First-principles data

YZr3 in P63/mmc was studied in DFT-r2SCAN, where its energy above hull equals 77 meV/atom, its cohesive energy equals 5.22 eV/atom, its states at Fermi level equals 0.68 per eV per atom, its unenhanced Sommerfeld coefficient equals 6.44 mJ/(mol K²) and its density equals 5.94 g/cm³. monoclinic Tl$_{2}$K$_{3}$O$_{4}$ in C2/c, No. 15 was studied in DFT-r2SCAN, where its energy above hull equals 90 meV/atom, its cohesive energy equals 3.11 eV/atom, its states at Fermi level equals 0.19 per eV per atom, its unenhanced Sommerfeld coefficient equals 4.05 mJ/(mol K²), its density equals 5.19 g/cm³ and its formation energy with spin-orbit coupling equals -1.087 eV/atom. orthorhombic Ti$_{5}$H$_{6}$ in Immm, No. 71 was studied in DFT-r2SCAN, where its energy above hull equals 11 meV/atom, its cohesive energy equals 3.85 eV/atom, its states at Fermi level equals 0.42 per eV per atom, its unenhanced Sommerfeld coefficient equals 10.8 mJ/(mol K²) and its density equals 4.04 g/cm³. Within DFT-r2SCAN, hexagonal SnAl$_{2}$Au$_{2}$ in P6$_{3}$/mmc, No. 194 is found to have an energy above hull of 9 meV/atom, a cohesive energy of 3.79 eV/atom, a states at Fermi level of 0.25 per eV per atom, an unenhanced Sommerfeld coefficient of 3.00 mJ/(mol K²), a density of 9.46 g/cm³ and a formation energy with spin-orbit coupling of -0.367 eV/atom. tetragonal In$_{3}$Rh$_{4}$Ti in I4/mmm, No. 139 was studied in DFT-r2SCAN, where its energy above hull equals 1 meV/atom, its cohesive energy equals 4.85 eV/atom, its states at Fermi level equals 0.47 per eV per atom, its unenhanced Sommerfeld coefficient equals 8.80 mJ/(mol K²) and its density equals 10.44 g/cm³. tetragonal Zn$_{2}$Pt$_{2}$NiTi$_{2}$Mg in P-4m2, No. 115 was studied in DFT-r2SCAN, where its energy above hull equals 89 meV/atom, its cohesive energy equals 4.35 eV/atom, its states at Fermi level equals 0.28 per eV per atom, its unenhanced Sommerfeld coefficient equals 5.20 mJ/(mol K²), its density equals 10 g/cm³ and its formation energy with spin-orbit coupling equals -0.591 eV/atom. CuAu6In in P4/mmm was studied in DFT-r2SCAN, where its energy above hull equals 21 meV/atom, its cohesive energy equals 3.42 eV/atom, its states at Fermi level equals 0.30 per eV per atom, its unenhanced Sommerfeld coefficient equals 5.76 mJ/(mol K²), its density equals 16.34 g/cm³ and its formation energy with spin-orbit coupling equals -0.074 eV/atom. monoclinic PaMnSr$_{2}$S$_{6}$ in P2$_{1}$/c, No. 14 was studied in DFT-r2SCAN, where its energy above hull equals 13 meV/atom, its cohesive energy equals 4.92 eV/atom, its states at Fermi level equals 0.07 per eV per atom, its unenhanced Sommerfeld coefficient equals 1.5 mJ/(mol K²), its density equals 4.58 g/cm³ and its formation energy with spin-orbit coupling equals -1.839 eV/atom. Y2Ga3Si in Pmm2 was studied in DFT-r2SCAN, where its energy above hull equals 0.0 meV/atom, its cohesive energy equals 4.33 eV/atom, its states at Fermi level equals 0.30 per eV per atom, its unenhanced Sommerfeld coefficient equals 4.20 mJ/(mol K²) and its density equals 5.69 g/cm³. trigonal Nb$_{2}$PuBa$_{3}$O$_{9}$ in P-3m1, No. 164 was studied in r²SCAN+U, where its energy above hull equals 21 meV/atom, its states at Fermi level equals 0.20 per eV per atom, its unenhanced Sommerfeld coefficient equals 6.9 mJ/(mol K²), its density equals 7.20 g/cm³ and its states at Fermi level with spin-orbit coupling equals 0.20 per eV per atom. Within DFT-r2SCAN, orthorhombic InSc$_{2}$Y in Immm, No. 71 is found to have an energy above hull of 81 meV/atom, a cohesive energy of 3.94 eV/atom, a states at Fermi level of 0.92 per eV per atom, an unenhanced Sommerfeld coefficient of 8.64 mJ/(mol K²) and a density of 4.70 g/cm³. Within DFT-r2SCAN, triclinic Nb$_{5}$Ta$_{2}$Ti$_{4}$ in P-1, No. 2 is found to have an energy above hull of 42 meV/atom, a cohesive energy of 6.03 eV/atom, a states at Fermi level of 1.46 per eV per atom, an unenhanced Sommerfeld coefficient of 37.8 mJ/(mol K²), a density of 8.68 g/cm³ and a formation energy with spin-orbit coupling of 0.037 eV/atom. tetragonal Ga$_{2}$Zn$_{2}$Y in I4/mmm, No. 139 was studied in DFT-r2SCAN, where its energy above hull equals 0.0 meV/atom, its cohesive energy equals 3.07 eV/atom, its states at Fermi level equals 0.21 per eV per atom, its unenhanced Sommerfeld coefficient equals 2.40 mJ/(mol K²) and its density equals 6.66 g/cm³. Within DFT-r2SCAN, tetragonal Cu$_{2}$La$_{5}$Ge in I4/mcm, No. 140 is found to have an energy above hull of 45 meV/atom, a cohesive energy of 4.24 eV/atom, a states at Fermi level of 0.99 per eV per atom, an unenhanced Sommerfeld coefficient of 18.56 mJ/(mol K²) and a density of 6.70 g/cm³. Within DFT-r2SCAN, orthorhombic Sc$_{2}$YSe$_{3}$ in Immm, No. 71 is found to have an energy above hull of 35 meV/atom, a cohesive energy of 5.15 eV/atom, a states at Fermi level of 0.55 per eV per atom, an unenhanced Sommerfeld coefficient of 7.80 mJ/(mol K²) and a density of 5.33 g/cm³. Within DFT-r2SCAN, rhombohedral ZnNi$_{3}$Mg$_{2}$ in R-3m, No. 166 is found to have an energy above hull of 5 meV/atom, a cohesive energy of 3.35 eV/atom, a states at Fermi level of 0.73 per eV per atom, an unenhanced Sommerfeld coefficient of 10.38 mJ/(mol K²) and a density of 5.97 g/cm³. Within DFT-r2SCAN, orthorhombic AlPtPd$_{2}$ in Fmmm, No. 69 is found to have an energy above hull of 15 meV/atom, a cohesive energy of 5.04 eV/atom, a states at Fermi level of 0.51 per eV per atom, an unenhanced Sommerfeld coefficient of 4.80 mJ/(mol K²), a density of 12.34 g/cm³ and a formation energy with spin-orbit coupling of -0.660 eV/atom. Within DFT-r2SCAN, monoclinic Pd$_{4}$Mg$_{2}$Sr$_{3}$ in C2/m, No. 12 is found to have an energy above hull of 25 meV/atom, a cohesive energy of 3.39 eV/atom, a states at Fermi level of 0.46 per eV per atom, an unenhanced Sommerfeld coefficient of 9.81 mJ/(mol K²) and a density of 5.52 g/cm³. Within DFT-r2SCAN, cubic MoW$_{2}$V in F-43m, No. 216 is found to have an energy above hull of 2 meV/atom, a cohesive energy of 6.66 eV/atom, a states at Fermi level of 0.43 per eV per atom, an unenhanced Sommerfeld coefficient of 4.08 mJ/(mol K²), a density of 14.09 g/cm³ and a formation energy with spin-orbit coupling of -0.088 eV/atom. orthorhombic Al$_{2}$ZnPd$_{8}$ in Immm, No. 71 was studied in DFT-r2SCAN, where its energy above hull equals 40 meV/atom, its cohesive energy equals 4.33 eV/atom, its states at Fermi level equals 0.38 per eV per atom, its unenhanced Sommerfeld coefficient equals 9.9 mJ/(mol K²) and its density equals 9.90 g/cm³. Within DFT-r2SCAN, Pd2AgGa8 in C2/m is found to have an energy above hull of 84 meV/atom, a cohesive energy of 3.24 eV/atom, a states at Fermi level of 0.25 per eV per atom, an unenhanced Sommerfeld coefficient of 6.5 mJ/(mol K²) and a density of 7.48 g/cm³. Within DFT-r2SCAN, tetragonal AuPtPd$_{4}$ in P4/mmm, No. 123 is found to have an energy above hull of 18 meV/atom, a cohesive energy of 4.29 eV/atom, a states at Fermi level of 1.10 per eV per atom, an unenhanced Sommerfeld coefficient of 15.60 mJ/(mol K²), a density of 14.68 g/cm³ and a formation energy with spin-orbit coupling of -0.043 eV/atom. monoclinic Pt$_{2}$MnHf$_{8}$ in C2/m, No. 12 was studied in DFT-r2SCAN, where its energy above hull equals 99 meV/atom, its cohesive energy equals 6.34 eV/atom, its states at Fermi level equals 0.38 per eV per atom, its unenhanced Sommerfeld coefficient equals 9.9 mJ/(mol K²), its density equals 14.14 g/cm³ and its formation energy with spin-orbit coupling equals -0.396 eV/atom. Ca2MnCu3Ge4 in P-4m2 was studied in DFT-r2SCAN, where its energy above hull equals 39 meV/atom, its cohesive energy equals 3.86 eV/atom, its states at Fermi level equals 0.33 per eV per atom, its unenhanced Sommerfeld coefficient equals 7.8 mJ/(mol K²) and its density equals 5.81 g/cm³.